{"formula": "iridium(100)/lanthanum nitride (100) junction", "xc": "r2SCAN+rVV10", "shortest interatomic distance across the interface [Å]": 2.13, "interface dipole potential [eV]": 3.09}
{"formula": "Nb5N6(0001)/tungsten diselenide (0001) junction", "xc": "r2SCAN+rVV10", "shortest interatomic distance across the interface [Å]": 2.63, "interface dipole potential [eV]": -0.62}
{"formula": "silica(101) (P41212)/hexagonal gallium nitride (11-20) junction, fit 2", "xc": "r2SCAN+rVV10", "shortest interatomic distance across the interface [Å]": 1.75}
{"formula": "Pm-3m TiRu(111) on R-3m Bi2Te2Se(0001)", "xc": "r2SCAN+rVV10", "shortest interatomic distance across the interface [Å]": 2.74}